[rVV10] GaGeSbSe4 (R3m): conventional cell volume (hexagonal axes, 21 atoms) = 530.5 Å³
[r2SCAN+U] Ba2YMoO6 (C2/m): conventional cell volume (20 atoms) = 297.6 Å³